When Bi1 Ca3 P1 [No. 10] is calculated with r²SCAN+rVV10, the E above hull is 64 meV per atom, the cohesive energy (E_coh) is 3.71 eV per atom, the total DOS at the Fermi energy is 0.014 per eV per atom, the Sommerfeld parameter γ from the bare DOS at EF is 0.15 mJ/(mol K²), the ρ is 3.95 g/cm^3 and the heat of formation with spin-orbit effects included is -1.146 eV per atom. We ran r2SCAN meta-GGA on La1 N1 O1 V1 [No. 129] and found that its E above hull is 214 meV per atom, its cohesive energy (E_coh) is 6.14 eV per atom, its total DOS at the Fermi energy is 0.39 per eV per atom, its Sommerfeld parameter γ from the bare DOS at EF is 3.64 mJ/(mol K²) and its ρ is 5.52 g/cm^3.